Simulation summary

r2SCAN gives HfZr2N3 [P-3m1] a first-neighbor distance r(Hf–N) of 2.25 Å and a first-neighbor distance r(Zr–N) of 2.28 Å.

r2SCAN+rVV10 predicts that GaSeF [Pnnm] has a first-neighbor distance r(Ga–F) of 1.78 Å and a first-neighbor distance r(Ga–Se) of 2.42 Å.

r2SCAN+rVV10 gives hexagonal Y6CuSb2 [#189] a first-neighbor distance r(Y–Cu) of 2.87 Å and a first-neighbor distance r(Y–Sb) of 3.20 Å.

r2SCAN predicts that tetragonal Li4PtCdPb2 [#115] has a nearest-neighbour spacing d(Li–Li) of 2.77 Å, a first-neighbor distance r(Li–Pt) of 2.77 Å, a first-neighbor distance r(Li–Pb) of 2.82 Å and a first-neighbor distance r(Cd–Pb) of 2.98 Å.

r2SCAN gives monoclinic La2PdAg [#11] a first-neighbor distance r(Pd–Ag) of 3.04 Å and a first-neighbor distance r(La–Pd) of 3.11 Å.

r2SCAN gives tetragonal La2CrIr3As4 [#115] a first-neighbor distance r(Ir–As) of 2.45 Å, a first-neighbor distance r(Cr–As) of 2.58 Å and a first-neighbor distance r(La–As) of 3.26 Å.

r2SCAN gives cubic Gd3Co4Ge13 [#223] a first-neighbor distance r(Co–Ge) of 2.39 Å, a nearest-neighbour spacing d(Ge–Ge) of 2.68 Å and a first-neighbor distance r(Gd–Ge) of 3.07 Å.

r2SCAN gives cubic LaPd3S4 [#223] a first-neighbor distance r(Pd–S) of 2.39 Å and a first-neighbor distance r(La–S) of 2.93 Å.

r2SCAN predicts that monoclinic Ba4Sr3Ca2 [#12] has a nearest-neighbour spacing d(Ca–Ca) of 3.95 Å, a first-neighbor distance r(Sr–Ca) of 4.12 Å, a nearest-neighbour spacing d(Ba–Ba) of 4.13 Å, a nearest-neighbour spacing d(Sr–Sr) of 4.13 Å and a first-neighbor distance r(Ba–Ca) of 4.15 Å.

r2SCAN+U gives tetragonal SrCrO3 a first-neighbor distance r(Cr–O) of 1.86 Å and a first-neighbor distance r(Sr–O) of 2.68 Å.

r2SCAN+rVV10 predicts that triclinic Ag3AuTe2 [#2] has a first-neighbor distance r(Au–Te) of 2.66 Å, a first-neighbor distance r(Ag–Te) of 2.83 Å and a nearest-neighbour spacing d(Ag–Ag) of 2.88 Å.

r2SCAN+rVV10 predicts that tetragonal CsRbCa2Sb2 [#99] has a first-neighbor distance r(Ca–Sb) of 3.15 Å, a first-neighbor distance r(Cs–Sb) of 3.80 Å and a first-neighbor distance r(Rb–Sb) of 3.82 Å.

r2SCAN+rVV10 gives trigonal MgScInCl6 [#163] a first-neighbor distance r(Sc–Cl) of 2.49 Å, a first-neighbor distance r(Mg–Cl) of 2.50 Å and a first-neighbor distance r(In–Cl) of 3.12 Å.

r2SCAN predicts that hexagonal Nb5Si4 [#193] has a first-neighbor distance r(Nb–Si) of 2.50 Å and a nearest-neighbour spacing d(Nb–Nb) of 2.66 Å.

r2SCAN+U predicts that triclinic Ag2CrF6 [#2] has a first-neighbor distance r(Cr–F) of 1.84 Å and a first-neighbor distance r(Ag–F) of 2.35 Å.

r2SCAN+U predicts that orthorhombic TiVO4 [#20] has a first-neighbor distance r(V–O) of 1.85 Å and a first-neighbor distance r(Ti–O) of 1.87 Å.